Calculated properties

According to WC, Al4CdMgO8 (F-43m) has a cell volume V of 565.8 Å³, a number of atoms in the cell of 56 and a volume per atom of 10.10 Å³. According to PET-OMat-S (machine-learned potential), Al2CuNiCo (P3m1) has a unit cell volume (5 atoms) of 66.51 Å³. At the HSE12 level, Ga5As2Sb3 (R-3m) shows a unit cell volume (hexagonal axes) of 648.5 Å³ and a number of formula units Z of 3. At the DFT-LDA level, Ni9PtFe2 (P4/mmm) shows a cell volume (12 atoms) of 127.1 Å³. At the r2SCAN meta-GGA level, Fe4Bi3LaO12 (Pm) shows a conventional cell volume (20 atoms) of 240.2 Å³. According to DFT-LDA, InLiCs2F6 (P-3m1) has a cell volume V of 166.6 Å³, a number of atoms in the cell of 10 and a volume per atom of 16.66 Å³. At the r2SCAN meta-GGA level, ScNi2CuAu2 (Cm) shows a volume of the unit cell (Z = 2) of 174.0 Å³. At the GGA-PBEsol level, KGeAs (P3m1) shows a unit cell volume (Z = 1) of 80.06 Å³ and a volume per atom of 26.69 Å³. At the GGA-PBEsol level, Hg2Cs2Se3 (C2/m) shows a unit-cell volume of 485.5 Å³ and a number of atoms in the cell of 14. According to HSEsol, ZnGdCsTe3 (Cmcm) has a cell volume V of 861.4 Å³, a number of formula units Z of 4 and a volume per atom of 35.89 Å³. At the Stillinger-Weber (force field) level, CdZnS2 (P-4m2) shows a conventional cell volume of 177.2 Å³, a number of formula units Z of 2 and a volume per atom of 22.15 Å³. At the r2SCAN meta-GGA level, BaSrSiO4 (Pnma) shows a unit cell volume of 413.6 Å³ and a number of atoms in the cell of 28. At the GGA-PBE level, HfP (Fm-3m) shows a cell volume V (8 atoms) of 144.2 Å³ and a volume per atom of 18.03 Å³. According to GGA-PBEsol, Mg2CaP2 (P-3m1) has a unit cell volume of 105.8 Å³ and a number of formula units Z of 1. According to r2SCAN+rVV10, Pb3Br7 (C2/m) has a unit-cell volume of 1290 Å³ and a number of formula units Z of 4. At the GGA-PBEsol level, Ca4AsSeSCl (I-4m2) shows a cell volume V of 389.5 Å³, a number of formula units Z of 2 and a volume per atom of 24.34 Å³. According to rev-vdW-DF2, Sc2Ge2O5 (P-3m1) has a unit cell volume of 117.8 Å³, a number of atoms in the cell of 9 and a volume per atom of 13.09 Å³. At the GGA-PBEsol level, Rh3Fe2Cr (Cmmm) (remark: doubtful) shows a volume of the unit cell of 301.2 Å³ and a number of atoms in the cell of 24. According to r2SCAN+rVV10, BiPb2TlO4 (P4/nmm) has a conventional cell volume (Z = 2) of 423.2 Å³ and a volume per atom of 26.45 Å³. At the GGA-PBE level, CaAuIn (F-43m) shows a volume of the unit cell of 328.6 Å³, a number of atoms in the cell of 12 and a volume per atom of 27.38 Å³. At the PET-OMAD-S (machine-learned potential) level, TaMo2VC4 (R3m) shows a unit cell volume (hexagonal axes, 24 atoms) of 240.8 Å³. At the HSE06 hybrid DFT level, VHfSi2O7 (C2) shows a unit cell volume of 256.4 Å³ and a number of atoms in the cell of 22. At the GGA-PBEsol level, CuAuY (I4mm) shows a unit cell volume (6 atoms) of 112.2 Å³ and a volume per atom of 18.71 Å³. At the mBEEF level, GaBN2 (P-4m2) shows a cell volume V of 33.40 Å³ and a number of atoms in the cell of 4.